Calculated properties

| formula | space group | system | theory | remark | result |
|---|---|---|---|---|---|
| yttrium chromium carbide Y5Cr2C7 | Cmmm, #65 | - | r²SCAN | - | Y 4d PDOS per atom integrated over occupied states 2.0; normalized first moment of the occupied Y 4d projected density of states about E_F -3.18 eV; Cr 3d PDOS per atom integrated over occupied states 4.8; normalized first moment of the occupied Cr 3d projected density of states about E_F -2.41 eV; C 2p PDOS per atom integrated over occupied states 3.2; normalized first moment of the occupied C 2p projected density of states about E_F -3.53 eV |
| lithium zinc sulfide Li4Zn3S5 | R3m, #160 | (11-20) surface | r²SCAN | - | VBM depth below vacuum 5.71 eV |
| intermetallic LaNiCuGa2 | P4/nmm, #129 | - | r²SCAN | - | ρλ along the worst axis 22.6 ×10⁻¹⁶ Ω m² |
| intermetallic Sr2FeGa3 | P6_3/mmc, #194 | - | r²SCAN with spin–orbit coupling | - | μ_orb of Fe (spins ∥ a) 0.064 μ_B |
| scandium tantalum boride Sc5Ta2B12 | C2/m, #12 | - | r²SCAN | - | highest Γ-point phonon frequency without LO–TO splitting 848 cm^-1; wavenumber of the softest optical phonon 56 cm^-1; RMS phonon frequency 537 cm^-1 |
| CaH2P2O7 | C2/c, #15 | O vacancy (V_O), Wyckoff position 8f (0.09, 0.24, 0.6) | HSE | further charges may be stable | charge-state transition level (0/+2) referenced to the VBM 3.02 eV; charge-state transition level (0/+2) under the CBM 4.68 eV |
| strontium tin telluride Sr4SnTe5 | R-3m, #166 | - | GGA-PBEsol | - | ΔH_f -1.43 eV per atom |
| Ca7NbSi2N9 | P2_1/m, #11 | - | r²SCAN | - | nearest-neighbour bond length d(Si–N) 1.72 Å; nearest-neighbour bond length d(Nb–N) 1.89 Å; nearest-neighbour bond length d(Ca–N) 2.34 Å |